a largely disordered AlBe gate electrode on a-ZrO$_2$, interfacial oxygen 7 nm⁻² was studied in r²SCAN with HSE06 band edges (remark: a learned potential made the glass; doubtful), where its Φ$_{Bp}$ equals 4.402 eV.

AuHfSc (P4mm, tetragonal) was studied in DFT-r2SCAN, where its worst-axis ρ$_{0λ}$ equals 79.0 ×10⁻¹⁶ Ω m².

Within DFT-r2SCAN, Zn$_3$FeTi$_8$ (P4/mmm, tetragonal) is found to have an Im ε$_{inter}$ at ħω = 3 eV of 15 and an Im ε$_{inter}$ at ħω = 5 eV of 6.3.

Within DFT-r2SCAN, Au$_2$RhSr$_5$ (C2/c, monoclinic) is found to have a N(E$_F$) of 0.57 per eV per atom.

Within r²SCAN+rVV10, BiRbBr$_4$ (C2/c, monoclinic) is found to have an average Bader volume of Rb of 30.1 Å^3, an average Bader volume of Bi of 22.2 Å^3 and an average Bader volume of Br of 41.6 Å^3.

ZrCaTeO$_6$ (P$\bar{3}$1c, trigonal) was studied in DFT-r2SCAN, where its shear modulus equals 51.3 GPa, its Young's modulus of elasticity equals 132 GPa, its Poisson's ratio equals 0.29, its ρ equals 4.79 g/cm^3, its bulk modulus of elasticity equals 90.3 GPa and its universal anisotropy index A^U equals 0.80.

Within DFT-HSE06, Ac2CuNiO6 (Fm-3m) is found to have a computed single-spin-channel band gap of 3.67 eV.

Ag$_4$Ba$_2$GeSb$_3$ (P$\bar{4}$m2, tetragonal) was studied in r²SCAN+rVV10, where its volume-normalised absorption cross-section of a small spherical particle in water over 400–700 nm equals 16 μm²/μm³ and its volume-normalised absorption cross-section of a small spherical particle in water over 700–1350 nm equals 9.7 μm²/μm³.

Within EAM (force field), Ni$_3$Co$_4$(110) (Immm, orthorhombic) (6.0 Å film) is found to have a specific surface energy of 2.82 J/m².

Within rev-vdW-DF2, sodium incorporated on the niobium sublattice (site 1 of 3) in 4H-NbSe$_2$ (P$\bar{6}$m2, hexagonal) (1 in 16) (remark: doubtful: the cells may differ in a second way, such as a distortion that only some of them made, so their differences needn't come from the stated change) is found to have a density of states within about 0.4 eV of the Fermi energy of 0.659 states/eV per atom.

Pr5P4S (Immm) was studied in DFT-PBEsol, where its magnetic moment equals 1.02 μ_B/atom.

Sr2InReN4 (P-1) was studied in DFT-HSE06, where its computed band gap equals 2.10 eV.

Nb$_7$HgS$_{16}$ (P2/c, monoclinic) was studied in r²SCAN+rVV10, where its ρ equals 4.74 g/cm^3, its ΔE vs. competing phases equals 91 meV per atom, its crystal binding energy relative to isolated atoms equals 5.07 eV/atom and its density of states at the Fermi energy equals 0.33 per eV per atom.

Within r²SCAN+rVV10, EuGe$_3$I$_8$ (P3m1, trigonal) is found to have an E above hull of 18 meV per atom, a crystal binding energy relative to isolated atoms of 2.86 eV/atom, a ρ of 5.15 g/cm^3 and a DFT+SOC formation energy of -0.663 eV/atom.

Within DFT-r2SCAN, TcBi$_2$CaO$_6$ (P2$_1$/c, monoclinic) is found to have a Tc spin moment magnitude (with SOC) of 1.71 μB.

RhIr$_2$Cr (I4/mmm, tetragonal) was studied in PBEsol+DMFT, where its largest persistent d-electron local moment in the paramagnet equals 1.124 μB and its largest instantaneous d-shell magnetic moment equals 2.328 μB.

AuGeSb (P2$_1$3, cubic) was studied in PET-OMat-S (machine-learned potential), where its minimum optical phonon frequency ω$_{min}$ at the Γ point (imaginary modes negative) equals 47.60 cm⁻¹.

Sr$_3$B$_6$O$_{11}$F$_2$ (P2$_1$, monoclinic) was studied in DFT-r2SCAN, where its average Bader volume of Sr equals 17.1 Å^3, its average Bader volume of B equals 1.3 Å^3, its average Bader volume of O equals 13.5 Å^3 and its average Bader volume of F equals 17.6 Å^3.

Co5Ir (P-62m) was studied in DFT-r2SCAN (remark: metallic, and in good metals electrons carry most of the heat), where its bulk-to-shear modulus ratio equals 2.43, its longitudinal wave velocity equals 5.67 km/s, its sound velocity v$_T$ (shear mode) equals 2.92 km/s, its v$_m$ equals 3.27 km/s, its θ$_D$ equals 432 K and its theoretical minimum κ$_L$ equals 1.3 W/(m K).

ZnBa$_2$SbN (P2$_1$/m, monoclinic) (at 600 K) was studied in r²SCAN+rVV10, where its median free path of the heat carriers equals 11 nm, its median group velocity of heat-carrying phonons equals 1.9 km/s and its median lifetime of heat-carrying phonons equals 5.5 ps.

NiMgP (P4/nmm, tetragonal) was studied in DFT-r2SCAN, where its average imaginary part of the interband relative permittivity (800–2500 nm) equals 19.

AlGa$_3$InN$_5$ (R3m, rhombohedral) was studied in DFT-HSE06, where its computed direct gap E$_g$,dir equals 1.969 eV.

Within r²SCAN+U, Li$_2$CrVP$_2$O$_{10}$H$_2$ (P$\bar{1}$, triclinic) is found to have a density of states effective mass for electrons of 7.7 mₑ, an effective DOS N$_c$ (T = 300 K) of 5.3e+20 cm⁻³, an energy difference from the first conduction band to the next with the same spin of 0.99 eV, a spin splitting between the conduction band edges of 1.25 eV, a hole effective mass of 9.4 mₑ and a hole DOS mass m$_{dh}$ of 8.6 mₑ.

NaSrPd4 (F-43m) was studied in DFT-r2SCAN, where its CIELAB lightness L* equals 81, its CIE a* equals 1, its CIELAB b* equals 3 and its C* equals 3.

Within HSE06 + SOC, holes in KZn(CO3)F (P-6c2) is found to have a thermoelectric power (TEP) at room temperature with doping of 1e+18 per cubic centimetre of 750 uV/K, a thermoelectric power (TEP) at room temperature with doping of 1e+19 per cubic centimetre of 551 uV/K, a thermoelectric power (TEP) at room temperature with doping of 1e+20 per cubic centimetre of 354 uV/K and a thermoelectric power (TEP) at room temperature with doping of 1e+21 per cubic centimetre of 170 uV/K.

Within r²SCAN+rVV10, C$_{34}$H$_{30}$N$_2$NiO$_{12}$ (P$\bar{1}$, triclinic) is found to have an enthalpy of formation of -0.36 eV/atom.

AlPS$_4$ (P$\bar{4}$2c, tetragonal) was studied in r²SCAN+rVV10, where its u$_{rms}$,∥c(Al, 298 K) equals 0.163 Å, its rms vibrational amplitude of aluminum in a direction perpendicular to c at 298 K equals 0.126 Å, its u$_{rms}$,∥c(P, 298 K) equals 0.138 Å, its rms vibrational amplitude of phosphorus in a direction perpendicular to c at 298 K equals 0.114 Å, its u$_{rms}$,∥c(S, 298 K) equals 0.165 Å and its rms vibrational amplitude of sulfur in a direction perpendicular to c at 298 K equals 0.138 Å.

Within r²SCAN+U, scaled to measurement, AlZnON (Pna2$_1$, orthorhombic) is found to have a Mn²⁺ emission energy (r2SCAN+U) of 2.09 eV.

Sn(100) on HfSiO4(100) (zircon structure) was studied in r²SCAN+rVV10 with HSE06 band edges, where its Φ$_{Bn}$ equals 2.64 eV.

Pu$_2$SrCs$_3$Br$_9$ (P$\bar{3}$m1, trigonal) was studied in r²SCAN+U, where its valence band edge splitting ΔE$_v$ between spin channels equals 4.35 eV and its opposite-spin CBM relative to the overall CBM equals 0.15 eV.

Within DFT-r2SCAN, InMg$_4$Sr$_5$ (P4/mmm, tetragonal) is found to have an average QTAIM charge of Sr of 1.17 e, an average QTAIM charge of Mg of -1.07 e and an average QTAIM charge of In of -1.55 e.

scheelite-type ReNaO$_4$ was studied in DFT-r2SCAN, where its u$_{rms}$,∥c(Na, 298 K) equals 0.145 Å, its rms vibrational amplitude of sodium in a direction perpendicular to c at 298 K equals 0.152 Å, its u$_{rms}$,∥c(Re, 298 K) equals 0.114 Å, its rms vibrational amplitude of rhenium in a direction perpendicular to c at 298 K equals 0.104 Å, its u$_{rms}$,∥c(O, 298 K) equals 0.137 Å and its rms vibrational amplitude of oxygen in a direction perpendicular to c at 298 K equals 0.129 Å.